Calculated properties

Compound; Space group; Theory; Result
Cs2NaLuAs2; #72; r2SCAN + SOC; "valence spin splitting 0.00 meV; valence spin splitting coefficient α 0.00 eV Å; conduction spin splitting 0.00 meV; conduction spin splitting coefficient α 0.00 eV Å"
RhSbO4; #74; r2SCAN + SOC; "valence spin splitting 0.00 meV; valence spin splitting coefficient α 0.00 eV Å; conduction spin splitting 0.00 meV; conduction spin splitting coefficient α 0.00 eV Å"
Cs6GaSb3; #11; r2SCAN + SOC; "valence spin splitting 0.00 meV; valence spin splitting coefficient α 0.00 eV Å; conduction spin splitting 0.00 meV; conduction spin splitting coefficient α 0.00 eV Å"
TlPdInF6; #5; r2SCAN + SOC; "valence spin splitting 21 meV; conduction spin splitting 20 meV"
KWSbO6; #46; r2SCAN + SOC; "valence spin splitting 1 meV; conduction spin splitting 30 meV; conduction spin splitting coefficient α 0.25 eV Å"
La2ReO5; #87; r2SCAN + SOC; "valence spin splitting 0.00 meV; valence spin splitting coefficient α 0.00 eV Å; conduction spin splitting 0.00 meV; conduction spin splitting coefficient α 0.00 eV Å"
Zn2SiO4; I-42d; r2SCAN + SOC; "valence spin splitting 9 meV; conduction spin splitting 0.00 meV"
Li8ThSe6; #148; r2SCAN + SOC; "valence spin splitting 0.00 meV; valence spin splitting coefficient α 0.00 eV Å; conduction spin splitting 0.00 meV; conduction spin splitting coefficient α 0.00 eV Å"
Cs2Zn(SO4)2·6H2O; #14; r2SCAN + SOC; "valence spin splitting 0.00 meV; valence spin splitting coefficient α 0.00 eV Å; conduction spin splitting 0.00 meV; conduction spin splitting coefficient α 0.00 eV Å"
beta-Li3BN2; -; r2SCAN + SOC; "valence spin splitting 0.00 meV; valence spin splitting coefficient α 0.00 eV Å; conduction spin splitting 0.00 meV; conduction spin splitting coefficient α 0.00 eV Å"
Tl4InBr7; #12; r2SCAN + SOC; "valence spin splitting 0.00 meV; valence spin splitting coefficient α 0.00 eV Å; conduction spin splitting 0.00 meV; conduction spin splitting coefficient α 0.00 eV Å"
InAlMoO6; #102; r2SCAN + SOC; "valence spin splitting 0.00 meV; conduction spin splitting 0.00 meV"
BiWSbO6; #5; r2SCAN + SOC; "valence spin splitting 6 meV; conduction spin splitting 280 meV"
K2Mg2Be3F12; P213; r2SCAN + SOC; "valence spin splitting 8 meV; conduction spin splitting 0.00 meV"
Sr2SiO3Cl2; I4/m; r2SCAN + SOC; "valence spin splitting 0.00 meV; valence spin splitting coefficient α 0.00 eV Å; conduction spin splitting 0.00 meV; conduction spin splitting coefficient α 0.00 eV Å"
K2S2O8; #2; r2SCAN + SOC; "valence spin splitting 0.00 meV; valence spin splitting coefficient α 0.00 eV Å; conduction spin splitting 0.00 meV; conduction spin splitting coefficient α 0.00 eV Å"
Cs2HfCl8; #12; r2SCAN + SOC; "valence spin splitting 0.00 meV; valence spin splitting coefficient α 0.00 eV Å; conduction spin splitting 0.00 meV; conduction spin splitting coefficient α 0.00 eV Å"
Na2SbB3O8; #14; r2SCAN + SOC; "valence spin splitting 0.00 meV; valence spin splitting coefficient α 0.00 eV Å; conduction spin splitting 0.00 meV; conduction spin splitting coefficient α 0.00 eV Å"
hexagonal perovskite Ba3MgSb2O9; -; r2SCAN + SOC; "valence spin splitting 0.00 meV; valence spin splitting coefficient α 0.00 eV Å; conduction spin splitting 0.00 meV; conduction spin splitting coefficient α 0.00 eV Å"
Ba3SiS5; #140; r2SCAN + SOC; "valence spin splitting 0.00 meV; valence spin splitting coefficient α 0.00 eV Å; conduction spin splitting 0.00 meV; conduction spin splitting coefficient α 0.00 eV Å"
HgAu2F8; #124; r2SCAN + SOC; "valence spin splitting 0.00 meV; valence spin splitting coefficient α 0.00 eV Å; conduction spin splitting 0.00 meV; conduction spin splitting coefficient α 0.00 eV Å"
C8H4F4N2O; #2; r2SCAN + SOC; "valence spin splitting 0.00 meV; valence spin splitting coefficient α 0.00 eV Å; conduction spin splitting 0.00 meV; conduction spin splitting coefficient α 0.00 eV Å"
ZrTiIr2Bi2; Pm; r2SCAN + SOC; "valence spin splitting 0.00 meV; conduction spin splitting 0.00 meV"
cubic spinel Zn2GeO4; #227; r2SCAN + SOC; "valence spin splitting 0.00 meV; valence spin splitting coefficient α 0.00 eV Å; conduction spin splitting 0.00 meV; conduction spin splitting coefficient α 0.00 eV Å"